Formula, Space group, Functional, Result
SnSi7, P3m1, DFT (PBEsol), cell volume V 172.5 Å³; number of formula units Z 1
Tl2USnS4, P2/m, r2SCAN+rVV10, cell volume V (Z = 1) 214.1 Å³